When K2CaThSe4 (P2/m) is calculated with r2SCAN+rVV10, the formation enthalpy is -1.97 eV atom⁻¹.
We ran r2SCAN+rVV10 on triclinic C2H6NI2 (P-1, No. 2) and found that its mean Bader effective charge Q_B of C is 0.26 e, its mean Bader effective charge Q_B of H is 0.22 e, its mean Bader effective charge Q_B of N is -1.10 e and its mean Bader effective charge Q_B of I is -0.37 e.
We ran r²SCAN on orthorhombic intermetallic NbVMn (Amm2, No. 38) and found that its shear modulus G is 78.9 GPa, its tensile modulus is 202 GPa, its Poisson's ratio ν is 0.28, its D_calc is 7.54 g cm⁻³, its bulk modulus (K) is 151 GPa and its A_U is 0.05.
When p-type transport in monoclinic lithium beryllium nitride LiBeN (P2_1/c, No. 14) is calculated with r2SCAN+SOC, the S at carrier concentration 1e+18 cm⁻³ and T = 600 K is 736 μV K⁻¹, the S at carrier concentration 1e+19 cm⁻³ and T = 600 K is 537 μV K⁻¹, the S at carrier concentration 1e+20 cm⁻³ and T = 600 K is 340 μV K⁻¹ and the S at carrier concentration 1e+21 cm⁻³ and T = 600 K is 152 μV K⁻¹.
When triclinic potassium zinc fluoride K3ZnF6 (P-1, No. 2) is calculated with HSE06 (remark: without LO-TO splitting), the top zone-centre optical mode is 516 cm⁻¹.
We ran r2SCAN+rVV10 on the (001) surface of Ag2MgGeTe4 (I-42m) (ending in half a plane of Ag over 2 Te) and found that its vertical relaxation of surface silver (negative towards the centre of the slab) is -1.31 Å.
When tetragonal intermetallic CaCo2Zn9 (I4_1/amd, No. 141) is calculated with r²SCAN, the magnitude of the Co quadrupole coupling constant is 65.5 MHz and the highest-frequency Co NQR line is 12.7 MHz.
We ran r2SCAN+rVV10 on tetragonal intermetallic In2Sn2Bi (I4/mmm, No. 139) and found that its CIELAB lightness L* is 93, its redness (a*) is -1, its colour coordinate b* is -1 and its chroma C* is 1.